Calculated properties

BaSrSn2O4 [Pmm2] | hybrid DFT (HSE06) | mixing energy relative to SrSnO2 and BaSnO2 in the Pmmn structure: 14.24 meV/atom